Calculations on ZnP$_4$ (space group #14) with DFT (r2SCAN) yield a ΔH$_f$ of -0.1 eV/atom.

Calculations on Ca$_4$YMg$_5$ (space group #123) with DFT (r2SCAN) yield a d ln M/d ln V of -0.07 and an inverse volume compressibility of 29.1 GPa.

With DFT (r2SCAN), we obtain for Zr$_5$FeAu$_2$ (space group #63) a net magnetic moment μ of 0.0 μ_B/atom.

With r2SCAN with HSE06 band edges, we obtain for C on N's site in MgAl2SiN4 (space group I-42m) (in the growth that favours it most) an E$_{form}$ (E$_F$ at midgap) of 1.94 eV.

With r2SCAN with HSE06 band edges, we obtain for Ge on B's site in Tm3B5O12 (space group Pmna) (site 4h at 0 0.46 0.85, in the growth that favours it most) (remark: further charges may be stable) an E$_f$(q = 0, E$_F$ = E$_{VBM}$) of 3.48 eV and an E$_f$(q = -1, E$_F$ = E$_{VBM}$) of 7.97 eV.

With DFT (r2SCAN), we obtain for Fr4K2I5Br (space group C2/m) an effective mass of electrons of 0.34 mₑ.

Calculations on CuAlTeS (space group Cc) with DFT (r2SCAN) yield an inverse volume compressibility of 69.3 GPa.

Calculations on the Bi$_2$GeTe$_4$(0001) (R-3m)/PbTi$_3$O$_7$(001) (P2$_1$/m) heterojunction with r2SCAN+rVV10 with HSE06 band edges yield a valence band lineup (Bi$_2$GeTe$_4$ measured from PbTi$_3$O$_7$) of 1.79 eV.